[r2SCAN shifted to the HSE06 gap] SrAlSiH (No. 156): computed offset of the absorption onset above the band gap = 0.58 eV, direct absorption onset at α = 10 μm⁻¹ = 2.11 eV, absorption coefficient at 589 nm from direct transitions = 10 per μm, ideal PCE at 0.5 μm absorber thickness (direct transitions only) = 16.5 %
[r²SCAN] Ta5Ga3 (No. 140): computed electronic band gap Eg with SOC included = 0.00 eV